First-principles data

tetragonal BaVO2H [P4/mmm] | SOGGA | total magnetic moment per atom 0.36 Bohr magnetons per atom
HfMnGe [P4/nmm] | r2SCAN | bulk modulus K 81 GPa
amorphous Sb42Te58 | r2SCAN+rVV10 (remark: a learned potential made the glass) | harmonic heat capacity at 100 K 0.169 J/(g K) | harmonic heat capacity at 150 K 0.184 J/(g K) | harmonic heat capacity at 200 K 0.191 J/(g K) | harmonic heat capacity at 250 K 0.194 J/(g K) | harmonic heat capacity at room temperature 0.195 J/(g K) | harmonic heat capacity at 400 K 0.197 J/(g K)
tetragonal NaS2 [I-42d], N_S, on the 16e position, fractional coordinates 0.12, 0.65, 0.65 | HSE06 | (+1/0) defect level above the top of the valence band 0.68 eV | (+1/0) defect level below the bottom of the conduction band 2.41 eV | (0/−1) defect level above the top of the valence band 2.10 eV | (0/−1) defect level below the bottom of the conduction band 0.99 eV
orthorhombic Ir2B [Pnnm] | PET-OMAD-S (machine-learned potential) (remark: without LO-TO splitting) | highest Γ-point phonon frequency 625 cm⁻¹
monoclinic CsLiTeBr4Cl2 [C2] | DD-r2SCANH | calculated minimum vertical band gap 4.476 eV
monoclinic Tl3Ac2SbTe6 [C2/m] | r2SCAN+rVV10 | mean net atomic charge of Tl from Bader analysis 0.47 e | mean net atomic charge of Ac from Bader analysis 1.88 e | mean net atomic charge of Sb from Bader analysis 0.71 e | mean net atomic charge of Te from Bader analysis -0.98 e
hexagonal YZrRe3Ir [P6_3mc], (10-10) face | r2SCAN | work function φ 3.35 eV
rhombohedral LaMg2Au2Zn2 [R-3m] | r2SCAN | electric field gradient Vzz at La -2.51 ×10²¹ V/m² | quadrupole asymmetry parameter for lanthanum 0.00 | La quadrupolar coupling magnitude 12.5 MHz | highest-frequency La NQR line 2.68 MHz | electric field gradient Vzz at Mg 0.00 ×10²¹ V/m² | electric field gradient Vzz at Zn 9.56 ×10²¹ V/m²
monoclinic Cs2Mg3MoF12 [C2/m] | HSE06 | magnitude of the largest Mo magnetic moment within atomic spheres 1.10 μ_B
Tm3Sb [P42/n] | r2SCAN+rVV10 (remark: 4f moments left out) | fractional change in magnetic moment per fractional change in volume 0.41 | bulk modulus of elasticity 66.0 GPa
Li3HoBiSb [P3m1] | r2SCAN | nearest-neighbour bond length d(Li–Sb) 2.73 angstrom | nearest-neighbour bond length d(Li–Bi) 2.76 angstrom | closest Li–Li contact distance 2.84 angstrom | nearest-neighbour bond length d(Ho–Sb) 3.17 angstrom
orthorhombic TbFe6Ge6 [Immm] | r2SCAN | ΔEf -0.21 eV atom⁻¹
orthorhombic Pd2Pt5Sn [Pbam] | r2SCAN | plasma frequency 3.80 eV | rms band velocity at the Fermi level 3.40 ×10⁵ m/s | product of electrical resistivity ρ and carrier mean free path λ 13.5 ×10⁻¹⁶ Ω m² | lowest free-carrier plasma energy 3.24 eV | maximum plasma energy ħω_p 4.45 eV | ρ0λ along the best axis 10.9 ×10⁻¹⁶ Ω m²
triclinic KBiCl6 [P1] | r2SCAN+rVV10 | calculated lowest direct energy gap with spin–orbit effects 2.27 eV
Ba2InGaS5 [Cmc21], electrons | r2SCAN + spin-orbit coupling | Seebeck coefficient (1e+18 cm⁻³ doping, 900 K) -629 μV/K | Seebeck coefficient (1e+19 cm⁻³ doping, 900 K) -431 μV/K | Seebeck coefficient (1e+20 cm⁻³ doping, 900 K) -235 μV/K | Seebeck coefficient (1e+21 cm⁻³ doping, 900 K) -67 μV/K
Ti2AlN (0001) covered by TaO2 (100) | r2SCAN+rVV10 | ideal work of separation 3.93 J/m^2 | smallest cross-interface atomic separation 2.13 angstrom | ΔΦ (TaO2 relative to Ti2AlN) -0.92 eV
monoclinic V3O4F2 [Pc] | r2SCAN+U | stiffness coefficient c44 93.2 GPa | stiffness coefficient c55 90.7 GPa | stiffness coefficient c66 137 GPa | stiffness coefficient c15 1.5 GPa | stiffness coefficient c25 0.3 GPa | stiffness coefficient c35 -5.3 GPa
rhombohedral BaHfBi2 [R-3m] | r2SCAN+rVV10 | ε2 at 3 eV excluding the intraband (Drude) term 9.8 | ε2 at 5 eV excluding the intraband (Drude) term 9.4
cubic Mg3Fe2Ga [Fd-3m] | r2SCAN | electric field gradient Vzz at Mg -1.02 ×10²¹ V/m² | quadrupole asymmetry parameter for magnesium 0.50 | Mg quadrupolar coupling magnitude 4.92 MHz | highest-frequency Mg NQR line 1.41 MHz | electric field gradient Vzz at Fe -2.97 ×10²¹ V/m² | quadrupole asymmetry parameter for iron 0.41
monoclinic Mn2CoPt8 [C2/m] | r2SCAN | Mn 3d contribution to N(EF) in states per eV per Mn atom 0.22 | Co 3d contribution to N(EF) in states per eV per Co atom 0.69 | Pt 5d contribution to N(EF) in states per eV per Pt atom 0.74
amorphous Sn60Hf24Ga16 oxide | r2SCAN+rVV10 (remark: a learned potential made the glass) | ρ 7.117 g/cm^3 | Young's modulus 136.092 GPa | average cation coordination number 5.870 | mean nearest-neighbour bond distance 2.063 angstrom | energy of formation from the elements -2.248 eV atom⁻¹
hexagonal Ba4Ta2O9 [P6_3/m], Ti_Ta | r2SCAN with HSE06 band edges | (+1/0) defect level above the top of the valence band 1.35 eV | (+1/0) defect level below the bottom of the conduction band 4.24 eV | (0/−1) defect level above the top of the valence band 1.54 eV | (0/−1) defect level below the bottom of the conduction band 4.05 eV
hexagonal LuAgSi [P-62m], holes | HSE06 + spin-orbit coupling | Seebeck coefficient (1e+18 cm⁻³ doping, 600 K) -18 μV/K | Seebeck coefficient (1e+19 cm⁻³ doping, 600 K) -17 μV/K | Seebeck coefficient (1e+20 cm⁻³ doping, 600 K) -13 μV/K | Seebeck coefficient (1e+21 cm⁻³ doping, 600 K) 47 μV/K